Calculated properties

[r²SCAN + SOC] orthorhombic Ba2MgAsP (#36), electron transport: thermopower S with 1e+18 carriers/cm³ at 900 K = -575 μV K⁻¹, thermopower S with 1e+19 carriers/cm³ at 900 K = -385 μV K⁻¹, thermopower S with 1e+20 carriers/cm³ at 900 K = -205 μV K⁻¹, thermopower S with 1e+21 carriers/cm³ at 900 K = -97 μV K⁻¹
[HSE06 + SOC] trigonal BaSr2O3 (#164), electron transport: thermopower S with 1e+18 carriers/cm³ at 900 K = -665 μV K⁻¹, thermopower S with 1e+19 carriers/cm³ at 900 K = -467 μV K⁻¹, thermopower S with 1e+20 carriers/cm³ at 900 K = -272 μV K⁻¹, thermopower S with 1e+21 carriers/cm³ at 900 K = -103 μV K⁻¹
[HSE06 + SOC] orthorhombic CdZnO2 (#31), electron transport: thermopower S with 1e+18 carriers/cm³ at 900 K = -434 μV K⁻¹, thermopower S with 1e+19 carriers/cm³ at 900 K = -242 μV K⁻¹, thermopower S with 1e+20 carriers/cm³ at 900 K = -92 μV K⁻¹
[r²SCAN + SOC] monoclinic Ba2CaGa2P4 (#12), hole carriers (remark: The undoped crystal's own electrons and holes change the coefficient by 10 μV/K or more up to 10¹⁹ per cm³ at 600 K and up to 10²⁰ at 900 K, and the second set's often at heavier doping and lower temperature too. Those values, of which some even have their sign reversed, hang on the gap, and on giving electrons and holes the same relaxation time. r2SCAN usually makes a gap too narrow. HSE06 gives these bands a gap of 0.86 eV): thermopower S with 1e+18 carriers/cm³ at 900 K = -130 μV K⁻¹, thermopower S with 1e+19 carriers/cm³ at 900 K = 39 μV K⁻¹, thermopower S with 1e+20 carriers/cm³ at 900 K = 314 μV K⁻¹, thermopower S with 1e+21 carriers/cm³ at 900 K = 141 μV K⁻¹
[r²SCAN + SOC] CdAs2 (I4122), holes (remark: The undoped crystal's own electrons and holes change the coefficient by 10 μV/K or more up to 10¹⁸ per cm³ at 600 K and up to 10¹⁹ at 900 K, and the second set's often at heavier doping and lower temperature too. Those values, of which some even have their sign reversed, hang on the gap, and on giving electrons and holes the same relaxation time. r2SCAN usually makes a gap too narrow. HSE06 gives these bands a gap of 0.93 eV): thermopower S with 1e+18 carriers/cm³ at 900 K = -36 μV K⁻¹, thermopower S with 1e+19 carriers/cm³ at 900 K = 444 μV K⁻¹, thermopower S with 1e+20 carriers/cm³ at 900 K = 293 μV K⁻¹, thermopower S with 1e+21 carriers/cm³ at 900 K = 116 μV K⁻¹
[HSE06 + SOC] Na2TeO4 (Pbcn), electrons: thermopower S with 1e+18 carriers/cm³ at 900 K = -556 μV K⁻¹, thermopower S with 1e+19 carriers/cm³ at 900 K = -359 μV K⁻¹, thermopower S with 1e+20 carriers/cm³ at 900 K = -173 μV K⁻¹
[r²SCAN + SOC] ScRuP (P-62m), electrons (remark: The undoped crystal's own electrons and holes change the coefficient by 10 μV/K or more up to 10²¹ per cm³ at 300 K, up to 10²¹ at 600 K and up to 10²¹ at 900 K, and the second set's often at heavier doping and lower temperature too. Those values, of which some even have their sign reversed, hang on the overlap, and on giving electrons and holes the same relaxation time. r2SCAN can close a real gap. HSE06 gives these bands no gap): thermopower S with 1e+18 carriers/cm³ at 900 K = -1 μV K⁻¹, thermopower S with 1e+19 carriers/cm³ at 900 K = -1 μV K⁻¹, thermopower S with 1e+20 carriers/cm³ at 900 K = -1 μV K⁻¹, thermopower S with 1e+21 carriers/cm³ at 900 K = 2 μV K⁻¹
[r²SCAN + SOC] stannite-type Cu2CdSnS4, hole carriers (remark: The undoped crystal's own electrons and holes change the coefficient by 10 μV/K or more up to 10¹⁸ per cm³ at 300 K, up to 10¹⁹ at 600 K and up to 10²⁰ at 900 K, and the second set's often at heavier doping and lower temperature too. Those values, of which some even have their sign reversed, hang on the gap, and on giving electrons and holes the same relaxation time. r2SCAN usually makes a gap too narrow. HSE06 gives these bands a gap of 1.07 eV): thermopower S with 1e+18 carriers/cm³ at 900 K = -97 μV K⁻¹, thermopower S with 1e+19 carriers/cm³ at 900 K = 12 μV K⁻¹, thermopower S with 1e+20 carriers/cm³ at 900 K = 328 μV K⁻¹, thermopower S with 1e+21 carriers/cm³ at 900 K = 177 μV K⁻¹
[HSE06 + SOC] monoclinic Li2B2Se5 (#15), hole carriers: thermopower S with 1e+18 carriers/cm³ at 900 K = 706 μV K⁻¹, thermopower S with 1e+19 carriers/cm³ at 900 K = 508 μV K⁻¹, thermopower S with 1e+20 carriers/cm³ at 900 K = 316 μV K⁻¹, thermopower S with 1e+21 carriers/cm³ at 900 K = 152 μV K⁻¹
[HSE06 + SOC] orthorhombic Ba4BiInO8 (#65), hole carriers: thermopower S with 1e+18 carriers/cm³ at 900 K = 758 μV K⁻¹, thermopower S with 1e+19 carriers/cm³ at 900 K = 559 μV K⁻¹, thermopower S with 1e+20 carriers/cm³ at 900 K = 362 μV K⁻¹, thermopower S with 1e+21 carriers/cm³ at 900 K = 174 μV K⁻¹
[r²SCAN + SOC] delta-GeS2 (I41/acd), electrons: thermopower S with 1e+18 carriers/cm³ at 900 K = -675 μV K⁻¹, thermopower S with 1e+19 carriers/cm³ at 900 K = -477 μV K⁻¹, thermopower S with 1e+20 carriers/cm³ at 900 K = -285 μV K⁻¹, thermopower S with 1e+21 carriers/cm³ at 900 K = -122 μV K⁻¹
[r²SCAN + SOC] SrCaLaBiO6 (Pc), holes (remark: The holes are so heavy that they may hop rather than move in bands, which the calculation assumes): thermopower S with 1e+18 carriers/cm³ at 900 K = 854 μV K⁻¹, thermopower S with 1e+19 carriers/cm³ at 900 K = 656 μV K⁻¹, thermopower S with 1e+20 carriers/cm³ at 900 K = 457 μV K⁻¹, thermopower S with 1e+21 carriers/cm³ at 900 K = 259 μV K⁻¹